Computed values

PBEsol run on hexagonal LaRh₃Ga₂ [P6/mmm, #191] finished: unit cell volume = 102.8 Å³, number of formula units Z = 1
r2SCAN run on quaternary Heusler CrFeCoGa (remark: doubtful: the cells may be in different spin or electronic states, so their differences needn't come from the stated change) finished: unit cell volume = 202.0 Å³, number of formula units Z = 4
PBE run on Y4AlN5 [R-3m] finished: unit cell volume (hexagonal axes, Z = 3) = 404.6 Å³, volume per atom = 13.49 Å³
r2SCAN run on rhombohedral In₅AlSb₆ [R3, #146] finished: unit cell volume (hexagonal axes) = 1229 Å³, number of formula units Z = 3
r2SCAN run on Ta4Re [R-3m] finished: unit cell volume (hexagonal axes) = 257.6 Å³, number of formula units Z = 3
PBE run on monoclinic AgMnF₄ [P2₁/c, #14] finished: unit cell volume (Z = 2) = 178.1 Å³, volume per atom = 14.84 Å³
r2SCAN+rVV10 run on monoclinic BaP₃ [C2/m, #12] finished: unit cell volume (Z = 4) = 387.2 Å³
HSE06 run on rhombohedral Zr₂GaN [R-3m, #166] finished: unit cell volume (hexagonal axes, 12 atoms) = 191.3 Å³, volume per atom = 15.94 Å³
r2SCAN run on TlTaF6 [R-3m] finished: unit cell volume (hexagonal axes) = 411.6 Å³, number of formula units Z = 3
rev-vdW-DF2 run on monoclinic YCI [P2₁/c, #14] finished: unit cell volume (Z = 12) = 895.3 Å³
r2SCAN run on tetragonal RbCu₂O₂F [I4₁md, #109] finished: unit cell volume (Z = 4) = 357.6 Å³
r2SCAN run on tetragonal MnPd₁₄Sn [P4/mmm, #123] finished: unit cell volume (16 atoms) = 242.7 Å³, volume per atom = 15.17 Å³
PET-MAD-S 1.6 (machine-learned potential) run on tetragonal BaAg₂Zn₂ [I4/mmm, #139] finished: unit cell volume (10 atoms) = 230.2 Å³
LDA run on hcp Mg [P63/mmc] finished: unit cell volume = 43.25 Å³, number of atoms in the cell = 2, volume per atom = 21.62 Å³
PBE run on monoclinic Pb₂SiC [Cm, #8] finished: unit cell volume = 367.0 Å³, number of formula units Z = 4
HSE06 run on tetragonal Cs₂SrH₄ [I4/mmm, #139] finished: unit cell volume (Z = 2) = 369.3 Å³